PBEsol+DMFT run on Sc3CoCu2 in P4/mmm, on the lattice of Sc3CoAu2 finished: electronic heat capacity coefficient γ = 17.022 mJ/(mol K²)
PBEsol+DMFT run on ZnFe₆Si in P6̄m2, #187 finished: electronic heat capacity coefficient γ = 149.60 mJ/(mol K²)
PBEsol+DMFT run on AlFeVMo in P4mm, #99 finished: electronic heat capacity coefficient γ = 46.52 mJ/(mol K²)
PBEsol+DMFT run on VS₂ in R3̄m, #166, cell parameters taken from TaS₂ finished: electronic heat capacity coefficient γ = 19.932 mJ/(mol K²)
PBEsol+DMFT run on SnIrRuMg in Imm2, #44 finished: electronic heat capacity coefficient γ = 3.112 mJ/(mol K²)
PBEsol+DMFT run on Pt₂Mo in Immm, #71, -3% strain along the [010] axis, no transverse cell relaxation finished: electronic heat capacity coefficient γ = 4.560 mJ/(mol K²)
PBEsol+DMFT run on SnCrGe in I4mm, #107 finished: electronic heat capacity coefficient γ = 7.287 mJ/(mol K²)
PBEsol+DMFT run on CoRu₂Sc in P4/mmm, #123 finished: electronic heat capacity coefficient γ = 19.028 mJ/(mol K²)
PBEsol+DMFT run on WPd3 in Fmmm finished: electronic heat capacity coefficient γ = 7.260 mJ/(mol K²)
PBEsol+DMFT run on Zn₄NiLu in F4̄3m, #216 finished: electronic heat capacity coefficient γ = 9.774 mJ/(mol K²)
PBEsol+DMFT run on AgVTi₂ in P4₂/mmc, #131 finished: electronic heat capacity coefficient γ = 12.000 mJ/(mol K²)
PBEsol+DMFT run on Al₂CuNiPt₂ in R3m, #160, [11̄00]–[112̄0] shear strain: +6.75% finished: electronic heat capacity coefficient γ = 11.376 mJ/(mol K²)
PBEsol+DMFT run on Zn₃NiLa₂ in Pmm2, #25 finished: electronic heat capacity coefficient γ = 13.044 mJ/(mol K²)
PBEsol+DMFT run on CuAuPd₆ in P4/mmm, #123 finished: electronic heat capacity coefficient γ = 24.480 mJ/(mol K²)
PBEsol+DMFT run on NiPtCo₂ in P4/mmm, #123, (001) in-plane biaxial strain of -2.4%, no out-of-plane cell relaxation finished: electronic heat capacity coefficient γ = 78.80 mJ/(mol K²)
PBEsol+DMFT run on Ru₃CoY₂P₄ in C222, #21, (001) in-plane biaxial strain of +2%, no out-of-plane cell relaxation finished: electronic heat capacity coefficient γ = 23.05 mJ/(mol K²)